Formula & Space group & Case & Method & Remark & Result \\
\hline
Ru$_3$Ta & Pm-3m, No. 221 & dilute Cu solute & r2SCAN & - & heat of solution of Cu 0.11 eV; heat of solution of Cu at saturation 0.11 eV; change of volume by one atom of Cu -1.7 Å³; excess of the heat at saturation over that from the element 0.00 eV \\
AuPuRbTe$_3$ & Cmcm, No. 63 & - & r2SCAN+rVV10 & - & states at the Fermi level 0.27 per eV per atom \\
AlMoRu$_2$ & P4/mmm, No. 123 & (1 1 0) facet, t$_{film}$ = 8.4 Å & HSE06 & - & density of states within about 0.2 eV of the Fermi level 0.562 states/eV per atom \\
HfO$_5$Y$_2$ & C2/c, No. 15 & - & r2SCAN & - & bulk modulus 153 GPa \\
NICl & P21/c & - & r2SCAN+rVV10 & - & electrons per atom (filled shells, N 2p) 3.0; band centre from the valence band top (filled shells, N 2p) -5.30 eV; electrons per atom (filled shells, I 5p) 4.6; band centre from the valence band top (filled shells, I 5p) -1.47 eV; electrons per atom (filled shells, Cl 3p) 5.1; band centre from the valence band top (filled shells, Cl 3p) -3.22 eV \\
Al$_2$MgRh$_4$Y & P4/mmm, No. 123 & - & r2SCAN & - & states at the Fermi level 0.23 per eV per atom \\
Ag$_2$S$_4$SiZn & Pc, No. 7 & uniaxial [010] strain of +3% & r2SCAN & - & mean electron effective mass 0.22 m_e \\
Ba$_2$Pd & P6$_3$mc, No. 186 & - & r2SCAN+rVV10 & - & calculated band gap 0.00 eV \\
AsBaF & Cmcm, No. 63 & - & r2SCAN+rVV10 & - & vibrational free energy (50 K) 27 meV/atom; vibrational free energy (100 K) 22 meV/atom; vibrational free energy (200 K) -1 meV/atom; vibrational free energy (298 K) -35 meV/atom; vibrational free energy (600 K) -182 meV/atom; vibrational free energy (1000 K) -436 meV/atom \\
Ga$_5$Mg$_2$Ni$_6$ & Pm-3, No. 200 & - & r2SCAN & - & formation energy -0.36 eV/atom \\
Ba$_2$O$_6$TaV & I4/mmm, No. 139 & - & r2SCAN+U & - & gap slope with pressure -20.7 meV/GPa; calculated gap slope with log volume 3.46 eV; calculated least direct gap slope with log volume 2.94 eV; log moment slope with log volume 0.37; hydrostatic bulk modulus 167 GPa \\
amorphous Hf63Al37 oxynitride with 13% N & - & - & r2SCAN+rVV10 & a learned potential made the glass & density 7.868 g/cm³; Young's modulus 172.241 GPa; mean coordination of the cations 5.722; mean bond length 2.037 Å; formation energy -3.275 eV/atom \\
PRuTi & P-62m, No. 189 & (10-11) facet & r2SCAN+rVV10 & - & surface energy 2.39 J/m2 \\
CaSbZr & P4/nmm, No. 129 & - & r2SCAN & - & net magnetic moment 0.00 μB/atom \\
CuS$_5$Sc$_6$ & C2/m, No. 12 & - & r2SCAN & - & absorption of a small sphere in water (400 to 700 nm) 36 μm²/μm³; absorption of a small sphere in water (700 to 1350 nm) 5.9 μm²/μm³ \\
Bi$_2$HfMgO$_6$ & P2$_1$/c, No. 14 & - & r2SCAN & - & energy above hull 48 meV/atom; cohesive energy 5.30 eV/atom; density 9.21 g/cm³; formation energy with spin-orbit coupling -2.231 eV/atom \\
I-42d CdGeAs2(101) on P63/mmc MoSe2(0001) & - & - & r2SCAN+rVV10 with HSE06 band edges & - & valence offset (film less substrate) 0.534 eV; conduction offset (film less substrate) -0.414 eV \\
melt-quenched amorphous Hf-Si-Al-O (cation ratio Hf:Si:Al = 76:17:7) & - & - & r2SCAN+rVV10 & a learned potential made the glass & harmonic heat capacity (500 K) 0.370 J/(g K); harmonic heat capacity (600 K) 0.385 J/(g K) \\
Ca$_2$O$_6$PtSn & P2$_1$/c, No. 14 & $\mathrm{La_{Ca}}$ defect & r2SCAN with HSE06 band edges & further charges may be stable & zero phonon line (hole capture at charge 0) 2.26 eV; relaxation energy (hole capture at charge 0) 0.81 eV; mean phonon energy (hole capture at charge 0) 64 meV; lower bound on the Huang Rhys factor (hole capture at charge 0) 12.6; classical barrier to nonradiative capture (hole capture at charge 0) 0.66 eV; emission peak if radiative (hole capture at charge 0) 1.46 eV \\
Au$_2$HgORb$_8$ & P-1, No. 2 & - & r2SCAN & - & electrons per atom (filled shells, O 2p) 5.3; band centre from the Fermi level (filled shells, O 2p) -1.69 eV \\
Sr3Ga2Al3 & P63/mmc & - & r2SCAN & - & states at the Fermi level per eV per atom of its element (Sr 4d) 0.36; states at the Fermi level per eV per atom of its element (Ga 4s) 0.029; states at the Fermi level per eV per atom of its element (Ga 4p) 0.45; states at the Fermi level per eV per atom of its element (Al 3p) 0.27 \\
C$_5$H$_7$CdCl$_2$N$_3$O$_3$ & P-1, No. 2 & - & r2SCAN+rVV10 & - & elastic constant (C11) 24.0 GPa; elastic constant (C12) 13.2 GPa; elastic constant (C13) 15.7 GPa; elastic constant (C22) 33.5 GPa; elastic constant (C23) 17.3 GPa; elastic constant (C33) 49.4 GPa \\
CoLaP & I4$_1$md, No. 109 & - & r2SCAN & - & absorption of a small sphere in water (400 to 700 nm) 15 μm²/μm³; absorption of a small sphere in water (700 to 1350 nm) 4.1 μm²/μm³ \\
Na2CaTeS4 & Imma & - & r2SCAN + SOC & - & valence spin splitting 0.00 meV; valence spin splitting coefficient α 0.00 eV Å; conduction spin splitting 0.00 meV; conduction spin splitting coefficient α 0.00 eV Å \\
ordered GaP$_{0.75}$Sb$_{0.25}$ & P3m1, No. 156 & - & MACE-MPA-0 (machine-learned potential) & - & lowest optical phonon at the zone centre (negative if imaginary) 46.29 cm⁻¹ \\
Ba$_2$Cu$_5$S$_6$Y & C2/m, No. 12 & 300 K & r2SCAN & - & frequency below which heat is carried (50%) 38 cm-1; frequency below which heat is carried (90%) 101 cm-1 \\
Pt$_3$Te$_2$ & R32, No. 155 & - & PBEsol & - & volume 20.8 Å³/atom \\
Ni$_4$ScSn & F-43m, No. 216 & - & PBEsol + SOC & - & superconducting temperature at other mu star (0.10) 0.47 K; superconducting temperature at other mu star (0.16) 0.00 K \\
InGa2N2As & P3m1 & at 15 GPa & PBEsol & without LO-TO splitting & highest zone-center phonon frequency 699 cm-1 \\
AlLa$_2$N$_5$W & C2/m, No. 12 & - & r2SCAN & - & net magnetic moment 0.00 μB/atom \\
CsRbGd2O4 & P-6m2 & - & r2SCAN & - & Curie Weiss temperature -24 K \\
SrPdCuAs2 & P4/nmm & - & r2SCAN & - & states at the Fermi level per eV per atom of its element (Sr 4d) 0.15; states at the Fermi level per eV per atom of its element (Pd 4d) 0.25; states at the Fermi level per eV per atom of its element (Cu 3d) 0.14; states at the Fermi level per eV per atom of its element (As 4s) 0.022; states at the Fermi level per eV per atom of its element (As 4p) 0.37 \\